Computed values

formula, space group, system, method, remark, energy of formation [eV]
ordered Sn0.5Si2.5N4, Pm, "neutral N monovacancy (V(N)) (site 4 of 8), 28-atom cell, from the pure elements", LDA, doubtful: it includes the strain energy of another functional's geometry, 2.12